First-principles data

Task: estimate the r²SCAN with HSE06 band edges result for a native oxygen interstitial in orthorhombic Zr2WO12P2.
Answer: number of singly occupied orbitals in the +1 charge state 1, number of singly occupied orbitals in the 0 charge state 0.00, number of singly occupied orbitals in the -1 charge state 1 and number of singly occupied orbitals in the -2 charge state 0.00

Task: estimate the r²SCAN+rVV10 with HSE06 band edges result for Te vacancy in MgTe [F-43m] (remark: further charges may be stable).
Answer: number of singly occupied orbitals in the +2 charge state 0.00, number of singly occupied orbitals in the 0 charge state 0.00 and number of singly occupied orbitals in the -1 charge state 1

Task: estimate the r²SCAN with HSE06 band edges result for a native magnesium interstitial in CdMg2O3 [P-3m1, #164] (remark: further charges may be stable).
Answer: number of singly occupied orbitals in the +2 charge state 0.00, number of singly occupied orbitals in the +1 charge state 1 and number of singly occupied orbitals in the 0 charge state 0.00

Q: What does r²SCAN with HSE06 band edges give for a magnesium atom occupying an indium lattice site in TaInSr2O6 [C2/m, #12] (remark: further charges may be stable)?
A: The number of singly occupied orbitals in the +2 charge state is 1, the number of singly occupied orbitals in the 0 charge state is 1 and the number of singly occupied orbitals in the -1 charge state is 0.00.

Q: What does r²SCAN with HSE06 band edges give for a hydrogen interstitial defect in palmierite-type V2Ba3O8 (remark: further charges may be stable)?
A: The number of singly occupied orbitals in the +1 charge state is 0.00, the number of singly occupied orbitals in the 0 charge state is 1 and the number of singly occupied orbitals in the -1 charge state is 0.00.

Task: estimate the r²SCAN with HSE06 band edges result for Sn on Zn's site in BeZnSn2As4 [I-4] (remark: further charges may be stable).
Answer: number of singly occupied orbitals in the +2 charge state 0.00 and number of singly occupied orbitals in the +1 charge state 1

Q: What does r²SCAN+rVV10 with HSE06 band edges give for a missing antimony atom in SbS2 [C2/m, #12] (remark: further charges may be stable)?
A: The number of singly occupied orbitals in the 0 charge state is 1 and the number of singly occupied orbitals in the -1 charge state is 0.00.

Q: What does r²SCAN with HSE06 band edges give for a copper interstitial defect in Mg3Rb4H10 [Cmce, #64] (remark: further charges may be stable)?
A: The number of singly occupied orbitals in the +3 charge state is 0.00, the number of singly occupied orbitals in the +1 charge state is 0.00, the number of singly occupied orbitals in the 0 charge state is 1 and the number of singly occupied orbitals in the -1 charge state is 0.00.

Task: estimate the r²SCAN with HSE06 band edges result for a native gallium interstitial in Ga2Ba4O7 [P2_1/c, #14].
Answer: number of singly occupied orbitals in the +3 charge state 0.00, number of singly occupied orbitals in the +1 charge state 0.00, number of singly occupied orbitals in the -1 charge state 0.00, number of singly occupied orbitals in the -2 charge state 1 and number of singly occupied orbitals in the -3 charge state 0.00

Task: estimate the r²SCAN+rVV10 with HSE06 band edges result for N on Se's site in Cs2Ac2ZrSe6 [C2/m] (site 4i at 0.23 0 0.31).
Answer: number of singly occupied orbitals in the +2 charge state 1, number of singly occupied orbitals in the +1 charge state 0.00, number of singly occupied orbitals in the 0 charge state 1 and number of singly occupied orbitals in the -1 charge state 0.00

Q: What does r²SCAN+rVV10 with HSE06 band edges give for Sb on Ge's site in GeSe2 [Fdd2] (site 16b at 0.12 0.14 -0.02)?
A: The number of singly occupied orbitals in the +1 charge state is 0.00, the number of singly occupied orbitals in the 0 charge state is 1 and the number of singly occupied orbitals in the -1 charge state is 0.00.

Q: What does r²SCAN+rVV10 with HSE06 band edges give for a missing copper atom in C11H10Cu2I2N2S [P-1, #2] (on the 2i (0.43, 0.41, 0.08) site)?
A: The number of singly occupied orbitals in the 0 charge state is 1 and the number of singly occupied orbitals in the -1 charge state is 0.00.

Q: What does r²SCAN with HSE06 band edges give for a sulfur atom occupying a fluorine lattice site in AgSbF6 [Ia-3, #206] (remark: further charges may be stable)?
A: The number of singly occupied orbitals in the +1 charge state is 2, the number of singly occupied orbitals in the 0 charge state is 1 and the number of singly occupied orbitals in the -1 charge state is 0.00.

Task: estimate the r²SCAN with HSE06 band edges result for Zn on Cu's site in Cu2ZnSiS4 [Pmn21].
Answer: number of singly occupied orbitals in the +1 charge state 0.00, number of singly occupied orbitals in the 0 charge state 1 and number of singly occupied orbitals in the -1 charge state 0.00

Task: estimate the r²SCAN with HSE06 band edges result for a carbon atom occupying an oxygen lattice site in MoLa6O12 [R-3, #148] (18f site at (0.04, 0.18, 0.89)).
Answer: number of singly occupied orbitals in the +4 charge state 0.00, number of singly occupied orbitals in the +3 charge state 1, number of singly occupied orbitals in the +2 charge state 0.00, number of singly occupied orbitals in the +1 charge state 1, number of singly occupied orbitals in the 0 charge state 0.00 and number of singly occupied orbitals in the -2 charge state 0.00

Q: What does r²SCAN with HSE06 band edges give for Si vacancy in La2Ti2SiO9 [C2/m]?
A: The number of singly occupied orbitals in the +3 charge state is 1, the number of singly occupied orbitals in the +2 charge state is 0.00, the number of singly occupied orbitals in the +1 charge state is 1, the number of singly occupied orbitals in the 0 charge state is 2 and the number of singly occupied orbitals in the -1 charge state is 1.

Q: What does r²SCAN with HSE06 band edges give for an aluminum interstitial defect in t-ZrO2 (remark: further charges may be stable)?
A: The number of singly occupied orbitals in the +3 charge state is 0.00, the number of singly occupied orbitals in the +2 charge state is 1 and the number of singly occupied orbitals in the +1 charge state is 0.00.

Task: estimate the r²SCAN with HSE06 band edges result for a calcium antisite on the aluminum site in Al2Ca3N4 [C2/c, #15] (remark: further charges may be stable).
Answer: number of singly occupied orbitals in the 0 charge state 1 and number of singly occupied orbitals in the -1 charge state 0.00

Task: estimate the r²SCAN with HSE06 band edges result for a magnesium atom occupying an indium lattice site in In2BaO4 [P2_1/c, #14] (Wyck. 4e, frac. coords [0.08, 0.24, 0.19]) (remark: further charges may be stable).
Answer: number of singly occupied orbitals in the +2 charge state 1, number of singly occupied orbitals in the 0 charge state 1 and number of singly occupied orbitals in the -1 charge state 0.00

Task: estimate the r²SCAN with HSE06 band edges result for interstitial B in wurtzite BP [P63mc].
Answer: number of singly occupied orbitals in the +1 charge state 0.00, number of singly occupied orbitals in the 0 charge state 1 and number of singly occupied orbitals in the -1 charge state 0.00

Q: What does r²SCAN+rVV10 with HSE06 band edges give for a missing tellurium atom in chalcopyrite InAgTe2?
A: The number of singly occupied orbitals in the +2 charge state is 0.00, the number of singly occupied orbitals in the 0 charge state is 0.00, the number of singly occupied orbitals in the -1 charge state is 1 and the number of singly occupied orbitals in the -2 charge state is 0.00.

Q: What does r²SCAN with HSE06 band edges give for a molybdenum atom occupying a strontium lattice site in cubic TiSrO3 [Pm-3m, #221] (remark: further charges may be stable; The perfect crystal gains by a distortion that a defect or a carrier set off in another calculation, so it is probably unstable at 0 K, and these numbers are for the undistorted form)?
A: The number of singly occupied orbitals in the +4 charge state is 0.00, the number of singly occupied orbitals in the +3 charge state is 1 and the number of singly occupied orbitals in the +2 charge state is 2.

Q: What does r²SCAN+rVV10 with HSE06 band edges give for a vanadium atom occupying an indium lattice site in InAs?
A: The number of singly occupied orbitals in the 0 charge state is 2.

Task: estimate the r²SCAN with HSE06 band edges result for a missing manganese atom in AlMnSi [I4mm, #107] (remark: further charges may be stable).
Answer: number of singly occupied orbitals in the 0 charge state 1 and number of singly occupied orbitals in the -1 charge state 0.00

Q: What does r²SCAN+rVV10 with HSE06 band edges give for a cobalt atom occupying a scandium lattice site in ScCuSb2S5 [Cmc2_1, #36]?
A: The number of singly occupied orbitals in the +1 charge state is 1, the number of singly occupied orbitals in the 0 charge state is 0.00, the number of singly occupied orbitals in the -1 charge state is 3 and the number of singly occupied orbitals in the -2 charge state is 2.

Task: estimate the r²SCAN+rVV10 with HSE06 band edges result for a silicon atom occupying an arsenic lattice site in SrAs [P-62m, #189] (Wyck. 2e, frac. coords [0, 0, 0.3]).
Answer: number of singly occupied orbitals in the +1 charge state 2 and number of singly occupied orbitals in the -1 charge state 0.00

Task: estimate the r²SCAN+rVV10 with HSE06 band edges result for Cd on Te's site in MgCd3Te4 [Amm2] (site 4d at 0 0.25 0.88) (remark: further charges may be stable).
Answer: number of singly occupied orbitals in the +2 charge state 0.00, number of singly occupied orbitals in the 0 charge state 0.00 and number of singly occupied orbitals in the -1 charge state 1

Q: What does r²SCAN with HSE06 band edges give for a cerium atom occupying a hafnium lattice site in polar orthorhombic HfO2 [Pca2_1, #29] (remark: further charges may be stable)?
A: The number of singly occupied orbitals in the 0 charge state is 0.00 and the number of singly occupied orbitals in the -1 charge state is 1.

Task: estimate the r²SCAN with HSE06 band edges result for a chromium atom occupying a magnesium lattice site in ordered Mg0.25Zn0.75O [Pmn2_1, #31] (remark: further charges may be stable).
Answer: number of singly occupied orbitals in the +2 charge state 2 and number of singly occupied orbitals in the +1 charge state 3

Q: What does r²SCAN+rVV10 with HSE06 band edges give for a missing selenium atom in monoclinic As2Se3 (Wyck. 4e, frac. coords [0.13, 0.62, 0.6]) (remark: further charges may be stable)?
A: The number of singly occupied orbitals in the +2 charge state is 0.00, the number of singly occupied orbitals in the 0 charge state is 0.00 and the number of singly occupied orbitals in the -1 charge state is 1.

Q: What does r²SCAN with HSE06 band edges give for a boron atom occupying a silicon lattice site in gamma-Si3N4 [Fd-3m, #227] (8a (0.12, 0.12, 0.12))?
A: The number of singly occupied orbitals in the +1 charge state is 0.00, the number of singly occupied orbitals in the 0 charge state is 1 and the number of singly occupied orbitals in the -1 charge state is 0.00.

Q: What does r²SCAN+rVV10 with HSE06 band edges give for a strontium atom occupying a cesium lattice site in CsSbH2Cl8 [P-1, #2]?
A: The number of singly occupied orbitals in the +1 charge state is 0.00, the number of singly occupied orbitals in the 0 charge state is 1 and the number of singly occupied orbitals in the -1 charge state is 0.00.